| compound | system | method | remark | defect formation energy with E<sub>F</sub> halfway between the VBM and CBM [eV] |
|---|---|---|---|---|
| defect chalcopyrite ZnGa<sub>2</sub>Te<sub>4</sub> | Cr on the Zn site, optimal growth conditions for forming the defect | r²SCAN+rVV10 with HSE06 band edges | further charges may be stable | 0.86 |